Simulation summary

## CaMg2Au4 (Immm)
r2SCAN results
unit cell volume (Z = 2): 285.3 Å³
volume per atom: 20.38 Å³

## ZrTiPd (P4/nmm)
EAM (force field) results
remark: doubtful: it relaxed to a cell whose proportions differ from the given one's by over 8%
unit cell volume: 114.0 Å³
number of atoms in the cell: 6

## YTaN2 (R-3m)
SG4 results
unit-cell volume (hexagonal axes, Z = 3): 142.7 Å³
volume per atom: 11.89 Å³

## HfSe2 (R-3m)
PET-MAD-S 1.6+D3(BJ) (machine-learned potential) results
volume of the unit cell (hexagonal axes): 228.9 Å³
number of atoms in the cell: 9
volume per atom: 25.44 Å³

## Zr2Cr4Si5 (Ibam)
r2SCAN results
cell volume (Z = 4): 618.6 Å³

## kesterite-type Cu2ZnSiTe4
r2SCAN results
conventional cell volume (Z = 2): 425.3 Å³

## Sc6ZnSn2 (#189)
r2SCAN results
unit cell volume: 206.7 Å³
number of formula units Z: 1

## Ga2O3 (#15)
PET-OMAD-S (machine-learned potential) results
unit cell volume (Z = 4): 259.9 Å³

## LiSrGa4 (#191)
r2SCAN results
volume of the conventional unit cell: 122.5 Å³
number of atoms in the cell: 6

## KNaTe2 (Pmma)
r2SCAN+rVV10 results
conventional cell volume (8 atoms): 263.6 Å³
volume per atom: 32.95 Å³

## NbVB4 (#191)
r2SCAN results
cell volume V (6 atoms): 51.00 Å³

## ScAg2Sn (#63)
r2SCAN results
unit cell volume (16 atoms): 328.5 Å³

## Mo2Cr3C2 (C2/m)
HSE06 results
cell volume V (Z = 2): 142.9 Å³

## YZn3P3 (#194)
r2SCAN results
volume of the unit cell: 270.5 Å³
number of atoms in the cell: 14
volume per atom: 19.32 Å³

## ZnCrTiSe3S (#8)
r2SCAN+rVV10 results
unit cell volume: 1132 Å³
number of formula units Z: 8
volume per atom: 20.21 Å³

## MnAl2Si (#14)
r2SCAN+rVV10 results
unit cell volume: 236.0 Å³
number of atoms in the cell: 16